{"compound": "AuLa5Te4", "space_group": "I4/m", "method": "r2SCAN+rVV10", "cell volume (20 atoms) [Å³]": 661.0}
{"compound": "CsLaW2O8", "space_group": "C2/c", "method": "r2SCAN", "conventional cell volume [Å³]": 709.4, "number of formula units Z": 4, "volume per atom [Å³]": 14.78}